With a dielectric-dependent hybrid+SOC, we obtain for a β-AlIn0.5Ga0.5O3/β-Al0.25In0.25Ga1.5O3 heterostructure grown on β-AlIn0.5Ga0.5O3(−201) (remark: this method failed a lab check: barrier for holes) a valence band discontinuity ΔE_v (positive if higher in the first layer) of 0.057 eV. With r²SCAN+U, we obtain for Mg14CoVO16 in Pmmm, No. 47 a mean Bader basin volume V_Bader of Mg of 4.5 Å³, a mean Bader basin volume V_Bader of Co of 8.8 Å³, a mean Bader basin volume V_Bader of V of 9.3 Å³ and a mean Bader basin volume V_Bader of O of 13.7 Å³. With DFT (r2SCAN), we obtain for Ni2RhIr3 in C2/c, No. 15 a total magnetic moment per atom of 0.10 μ_B/atom. With PBEsol+DMFT, we obtain for ordered Mo0.25W0.75S3 in P4, No. 75 a max. long-lived d moment (PM state) of 0.010 μ_B and a max. d-shell μ_inst of 1.653 μ_B. With DFT (r2SCAN), we obtain for Y4Rh2CuGa in P4/mmm a 4d-projected electron count per Y site in the occupied bands of 2.1, an Y 4d-band center vs. E_F (occupied states) of -2.22 eV, a 4d-projected electron count per Rh site in the occupied bands of 8.4, a Rh 4d-band center vs. E_F (occupied states) of -2.35 eV, a 3d-projected electron count per Cu site in the occupied bands of 9.7 and a Cu 3d-band center vs. E_F (occupied states) of -3.19 eV. Calculations on SrAu2SiTe4 in I222, No. 23 with r²SCAN+rVV10 yield a nearest-neighbour Si–Te distance of 2.54 Å, a nearest-neighbour Au–Te distance of 2.62 Å and a nearest-neighbour Sr–Te distance of 3.42 Å. With r²SCAN+rVV10 shifted to the HSE06 gap, we obtain for C22H32N4O4 in P-1, No. 2 a long-wavelength refractive index of 1.71, an ε_inf of 2.92, an index of refraction at 589 nm of 1.75, a zero-frequency electronic birefringence Δn(0) of 0.290, a 589 nm birefringence of 0.337 and a ν_d of 24. With DFT (r2SCAN), we obtain for ordered YAu2In0.5Al1.5 in P-4m2, No. 115 a lightness in the CIE L*a*b* color space of 73, a CIELAB red-green coordinate a* of 7, a CIELAB yellow-blue coordinate b* of 1 and a C* of 7. With r²SCAN+SOC, we obtain for free holes in LaAuGe in P6_3mc, No. 186 (remark: The undoped crystal's own electrons and holes change the coefficient by 10 μV/K or more up to 10²⁰ per cm³ at 300 K, up to 10²⁰ at 600 K and up to 10²¹ at 900 K, and the second set's often at heavier doping and lower temperature too. Those values, of which some even have their sign reversed, hang on the overlap, and on giving electrons and holes the same relaxation time. r2SCAN can close a real gap) an absolute Seebeck coefficient S(T = 900 K) at doping level N = 1e+18 cm⁻³ of -7 uV/K and an absolute Seebeck coefficient S(T = 900 K) at doping level N = 1e+21 cm⁻³ of 23 uV/K. With r²SCAN+rVV10, we obtain for CsCuSc2S4 in P2/m a bulk modulus K of 64 GPa. With r²SCAN shifted to the HSE06 gap, we obtain for PuO(AsO4) in C2/c, No. 15 a refractive index n along [010] at λ = 589 nm of 1.97, an index of refraction at 589 nm approximately perpendicular to the bc-plane of 1.98 and a principal index of refraction at λ = 589 nm with vibration direction 3° from c of 2.23. Calculations on NbOIBr in P1, No. 1 with SevenNet-l3i5+D3(BJ) (machine-learned potential) yield a volume of 25.3 A^3/atom. With r²SCAN+rVV10, we obtain for Y3Sc2Sb3 in P63/mcm a volume of 25.3 A^3/atom. Calculations on IrCl4F6 in P2_1/c, No. 14 with r²SCAN+rVV10 yield a shear modulus of 5.4 GPa, a Young's modulus of elasticity of 14.3 GPa, a Poisson's ratio of 0.31, a calculated density of 3.73 g/cm³, an inverse volume compressibility of 12.3 GPa and a universal elastic anisotropy index of 2.0. With r²SCAN+rVV10, we obtain for Mn2CrSe6 in C2/m a total magnetic moment per atom of 0.92 μ_B/atom. With DFT (r2SCAN), we obtain for a (001)-oriented surface of CsPd2P2 in I4/mmm, No. 139 an electron work function of 0.84 eV. With GW (G0W0 from r²SCAN), we obtain for BiScSe3 in P2_1/m, No. 11 a calculated band gap of 1.82 eV. With DFT (PBEsol), we obtain for Ca3Ag2Ge in P4/mmm a volume of 23.6 A^3/atom. With r²SCAN+rVV10, we obtain for In2(C2O4)(SeO3)2·4H2O in P-1 a shear modulus of 13.8 GPa, a Young's modulus of elasticity of 35.4 GPa, a Poisson's ratio of 0.29, a calculated density of 3.63 g/cm³, an inverse volume compressibility of 16.8 GPa and a universal elastic anisotropy index of 5.9. Calculations on MnTi3Se6 in R-3 with DFT (r2SCAN) yield a total magnetic moment per atom of 0.30 μ_B/atom. With hybrid DFT (HSE06), we obtain for Zn_{S} in ordered Mg0.5Zn0.5S in P-4m2, No. 115 (remark: further charges may be stable) an ε(+4/+2) − E_v of 0.41 eV, an E_c − ε(+4/+2) of 3.40 eV, an ε(+2/+1) − E_v of 2.20 eV, an E_c − ε(+2/+1) of 1.61 eV, an ε(+1/0) − E_v of 2.55 eV and a donor ionization energy (+1/0) of 1.25 eV. Calculations on Li4NiFeO6 in C2 with r²SCAN+U yield an effective mass of holes in the a direction of 7.2 m0 and a hole effective mass along the b axis of 16 m0. Calculations on a (10-14)-oriented surface of molysite (FeCl3) in R-3, No. 148 (outermost layer FeCl2, subsurface Cl) with r²SCAN+U+rVV10 yield a specific surface energy of 0.26 J m⁻². With r²SCAN+U, we obtain for NiP2O6 in C2/c an E_hull of 0.0 meV atom⁻¹ and a calculated density of 3.60 g/cm³.